{"compound": "Ga(IO3)3", "space_group": "P63", "system": "substitutional magnesium impurity at the gallium site", "method": "r²SCAN with HSE06 band edges", "acceptor ionization energy (0/-1) [eV]": 1.32, "charge-state transition level (0/-1) under the CBM [eV]": 3.58}
{"compound": "GaAlN2", "space_group": "I-42d", "system": "Mg on Al's site", "method": "HSE", "remark": "further charges may be stable", "acceptor ionization energy (0/-1) [eV]": 0.55, "charge-state transition level (0/-1) under the CBM [eV]": 3.68}
{"compound": "AgGaS2", "space_group": "Pna21", "system": "silver self-interstitial", "method": "HSE", "charge-state transition level (+1/0) referenced to the VBM [eV]": 2.35, "donor ionization energy (+1/0) [eV]": 0.03}
{"compound": "La4Al2O9", "space_group": "P21/c", "system": "oxygen self-interstitial", "method": "HSE", "remark": "further charges may be stable", "charge-state transition level (0/-2) referenced to the VBM [eV]": 2.61, "charge-state transition level (0/-2) under the CBM [eV]": 3.11}
{"compound": "Hf3GeO8", "space_group": "I-42m", "system": "Al on Ge's site", "method": "r²SCAN with HSE06 band edges", "charge-state transition level (+3/+2) referenced to the VBM [eV]": 0.52, "charge-state transition level (+3/+2) under the CBM [eV]": 5.87, "charge-state transition level (+2/+1) referenced to the VBM [eV]": 0.69, "charge-state transition level (+2/+1) under the CBM [eV]": 5.69, "acceptor ionization energy (0/-1) [eV]": 0.89, "charge-state transition level (0/-1) under the CBM [eV]": 5.49}
{"compound": "Cu2ZnSnS4", "space_group": "Pmn21", "system": "substitutional erbium impurity at the copper site", "method": "r²SCAN with HSE06 band edges", "remark": "further charges may be stable; 4f levels left out", "charge-state transition level (+2/0) referenced to the VBM [eV]": 0.61, "charge-state transition level (+2/0) under the CBM [eV]": 0.61}
{"compound": "diamond cubic Si", "system": "pair made of a substitutional indium impurity and a substitutional indium impurity", "method": "HSE", "acceptor ionization energy (0/-1) [eV]": 0.79, "charge-state transition level (0/-1) under the CBM [eV]": 0.35}
{"compound": "MgGa2SiAs4", "space_group": "I-42m", "system": "silicon-on-gallium antisite defect", "method": "r²SCAN with HSE06 band edges", "charge-state transition level (+1/0) referenced to the VBM [eV]": 1.54, "donor ionization energy (+1/0) [eV]": 0.01}
{"compound": "Cu2MgSiTeSe3", "space_group": "Cm", "system": "substitutional nitrogen impurity at the tellurium site", "method": "HSE", "acceptor ionization energy (0/-1) [eV]": 0.08, "charge-state transition level (0/-1) under the CBM [eV]": 1.70}
{"compound": "melt-quenched amorphous O-Al-Si (25 at.% Al and 12.5 at.% Si, balance O)", "system": "substitutional nitrogen impurity at the oxygen site, averaged over sites", "method": "HSE", "remark": "this method failed its lab check; a learned potential made the glass; HSE06 spreads holes too much in silica", "charge-state transition level (+1/0) referenced to the VBM [eV]": 1.29, "donor ionization energy (+1/0) [eV]": 4.45, "acceptor ionization energy (0/-1) [eV]": 2.42, "charge-state transition level (0/-1) under the CBM [eV]": 3.31, "charge-state transition level (+1/-1) referenced to the VBM [eV]": 1.86, "charge-state transition level (+1/-1) under the CBM [eV]": 3.88}
{"compound": "BaSi7N10", "space_group": "Pc", "system": "N vacancy, site 2a at 0.22 0.16 0.34", "method": "HSE", "remark": "further charges may be stable", "charge-state transition level (+3/+1) referenced to the VBM [eV]": 0.54, "charge-state transition level (+3/+1) under the CBM [eV]": 4.73, "charge-state transition level (+1/0) referenced to the VBM [eV]": 3.16, "donor ionization energy (+1/0) [eV]": 2.11, "acceptor ionization energy (0/-1) [eV]": 3.71, "charge-state transition level (0/-1) under the CBM [eV]": 1.57}
{"compound": "corundum-type Mg4Ta2O9", "space_group": "P-3c1", "system": "substitutional chlorine impurity at the oxygen site, Wyckoff site 12g, x = 0.03, y = 0.35, z = 0.92", "method": "r²SCAN with HSE06 band edges", "charge-state transition level (+1/0) referenced to the VBM [eV]": 4.95, "donor ionization energy (+1/0) [eV]": 1.01, "acceptor ionization energy (0/-1) [eV]": 5.34, "charge-state transition level (0/-1) under the CBM [eV]": 0.61}
{"compound": "melt-quenched amorphous O-Hf (33.3 at.% Hf, balance O)", "system": "substitutional lutetium impurity at the hafnium site, averaged over sites", "method": "r²SCAN", "remark": "the same calculation in HSE06 failed its lab check; a learned potential made the glass", "acceptor ionization energy (0/-1) [eV]": 0.31}
{"compound": "LiBeP", "space_group": "P4/nmm", "system": "lithium-on-beryllium antisite defect", "method": "HSE", "acceptor ionization energy (0/-1) [eV]": 0.03, "charge-state transition level (0/-1) under the CBM [eV]": 1.74}
{"compound": "Cd2ZnTe3", "space_group": "Cc", "system": "tellurium-on-cadmium antisite defect, 4a site at (0.0, 0.25, 0.5)", "method": "r²SCAN+rVV10 with HSE06 band edges", "charge-state transition level (-1/-2) referenced to the VBM [eV]": 1.42, "charge-state transition level (-1/-2) under the CBM [eV]": 0.34}
{"compound": "L-Mg2NF", "system": "nitrogen-on-fluorine antisite defect", "method": "DD-RSH-CAM", "charge-state transition level (+1/0) referenced to the VBM [eV]": 0.90, "donor ionization energy (+1/0) [eV]": 3.98, "acceptor ionization energy (0/-1) [eV]": 1.78, "charge-state transition level (0/-1) under the CBM [eV]": 3.10, "charge-state transition level (-1/-2) referenced to the VBM [eV]": 2.89, "charge-state transition level (-1/-2) under the CBM [eV]": 2.00}
{"compound": "HfSe3", "space_group": "P21/m", "system": "substitutional iodine impurity at the selenium site, Wyckoff 2e, x = 0.74, y = 0.25, z = 0.45", "method": "HSE", "remark": "further charges may be stable", "charge-state transition level (+1/0) referenced to the VBM [eV]": 0.90, "donor ionization energy (+1/0) [eV]": 0.04}
{"compound": "LiAlSi2O6", "space_group": "C2/c", "system": "substitutional fluorine impurity at the oxygen site, 8f site, fractional coordinates 0.13, 0.27, 0.7", "method": "r²SCAN with HSE06 band edges", "charge-state transition level (+1/-1) referenced to the VBM [eV]": 5.95, "charge-state transition level (+1/-1) under the CBM [eV]": 1.60}
{"compound": "RbNaZn2P2", "space_group": "P-3m1", "system": "interstitial H", "method": "r²SCAN with HSE06 band edges", "remark": "further charges may be stable", "charge-state transition level (+1/-1) referenced to the VBM [eV]": 0.72, "charge-state transition level (+1/-1) under the CBM [eV]": 0.90}
{"compound": "LaCuTeS", "space_group": "P21/c", "system": "Mg on Cu's site", "method": "r²SCAN with HSE06 band edges", "charge-state transition level (+1/0) referenced to the VBM [eV]": 1.05, "donor ionization energy (+1/0) [eV]": 0.01}
{"compound": "Mg3(BO3)2", "space_group": "Pnnm", "system": "Mg vacancy, site 2a at 0 0 0", "method": "r²SCAN with HSE06 band edges", "charge-state transition level (-1/-2) referenced to the VBM [eV]": 2.92, "charge-state transition level (-1/-2) under the CBM [eV]": 4.35}
{"compound": "Rb2PbO3", "space_group": "Pnma", "system": "substitutional chromium impurity at the lead site", "method": "r²SCAN with HSE06 band edges", "remark": "further charges may be stable", "charge-state transition level (+1/0) referenced to the VBM [eV]": 2.12, "donor ionization energy (+1/0) [eV]": 0.62}
{"compound": "BiInO3", "space_group": "Pna21", "system": "indium-on-bismuth antisite defect", "method": "HSE", "remark": "further charges may be stable", "charge-state transition level (0/-2) referenced to the VBM [eV]": 3.12, "charge-state transition level (0/-2) under the CBM [eV]": 1.05}
{"compound": "bixbyite In2O3", "system": "substitutional arsenic impurity at the oxygen site", "method": "r²SCAN with HSE06 band edges", "remark": "further charges may be stable", "charge-state transition level (+3/+1) referenced to the VBM [eV]": 1.97, "charge-state transition level (+3/+1) under the CBM [eV]": 0.63}
{"compound": "Y3ScO6", "space_group": "Ia-3", "system": "scandium-on-yttrium antisite defect", "method": "r²SCAN with HSE06 band edges", "charge-state transition level (+1/0) referenced to the VBM [eV]": 0.76, "donor ionization energy (+1/0) [eV]": 4.61, "acceptor ionization energy (0/-1) [eV]": 5.12}
{"compound": "4H-SiC", "system": "pair made of a substitutional aluminum impurity at the silicon site and the silicon vacancy", "method": "r²SCAN", "remark": "Al_Si–v_Si(-1) can rearrange into a lower defect; Al_Si–v_Si can rearrange into a lower defect", "charge-state transition level (-1/-2) referenced to the VBM [eV]": 1.30}
{"compound": "Li6Ho(BO3)3", "space_group": "P21/c", "system": "lithium-on-holmium antisite defect", "method": "r²SCAN with HSE06 band edges", "remark": "further charges may be stable; 4f levels left out", "charge-state transition level (-1/-2) referenced to the VBM [eV]": 2.60, "charge-state transition level (-1/-2) under the CBM [eV]": 3.99}
{"compound": "SrCa2Se3", "space_group": "P-3m1", "system": "calcium self-interstitial", "method": "HSE", "charge-state transition level (+2/+1) referenced to the VBM [eV]": 2.78, "charge-state transition level (+2/+1) under the CBM [eV]": 0.19, "charge-state transition level (+1/0) referenced to the VBM [eV]": 2.92, "donor ionization energy (+1/0) [eV]": 0.05}
{"compound": "Cs3LiTi7O16", "space_group": "P1", "system": "substitutional cerium impurity at the lithium site", "method": "DD-RSH-CAM", "charge-state transition level (+3/+2) referenced to the VBM [eV]": 3.68, "charge-state transition level (+3/+2) under the CBM [eV]": 2.59}
{"compound": "Al5C3N", "space_group": "P63/mmc", "system": "substitutional phosphorus impurity at the carbon site, 2a site at (0, 0, 0)", "method": "r²SCAN with HSE06 band edges", "charge-state transition level (+1/0) referenced to the VBM [eV]": 2.30, "donor ionization energy (+1/0) [eV]": 0.02}
{"compound": "NiAs-type BaO", "space_group": "P63/mmc", "system": "C on O's site", "method": "r²SCAN with HSE06 band edges", "acceptor ionization energy (0/-1) [eV]": 2.78, "charge-state transition level (0/-1) under the CBM [eV]": 1.03}
{"compound": "AgCdAlTe3", "space_group": "Cm", "system": "Al vacancy", "method": "HSE", "remark": "further charges may be stable", "charge-state transition level (-2/-3) referenced to the VBM [eV]": 0.84, "charge-state transition level (-2/-3) under the CBM [eV]": 0.48}